Task: estimate the HSE result for pyrite-type SnO2 in Pa-3.
Answer: conventional cell volume (Z = 4) 131.6 Å³

Task: estimate the r²SCAN+rVV10 result for TaV₃Te₈ in No. 187.
Answer: unit cell volume 316.2 Å³ and number of atoms in the cell 12

Task: estimate the r²SCAN+U result for Ba3Fe2ScO9 in P-3m1.
Answer: cell volume V 192.8 Å³ and number of atoms in the cell 15

Task: estimate the r²SCAN result for Li₃PdHF₂ in No. 99.
Answer: cell volume V 128.7 Å³ and number of atoms in the cell 14

Q: What does r²SCAN give for K₂AlH₅ in No. 123?
A: The volume of the unit cell is 122.8 Å³ and the number of atoms in the cell is 8.

Q: What does PET-OMat-S (machine-learned potential) give for TaAg2 in P6/mmm?
A: The cell volume (3 atoms) is 52.31 Å³.

Q: What does r²SCAN give for Na₂O in No. 224?
A: The unit-cell volume (6 atoms) is 124.1 Å³.

Task: estimate the mBEEF result for LaY₂RhPd₂Ge₃ in No. 38.
Answer: cell volume V 352.5 Å³ and number of formula units Z 2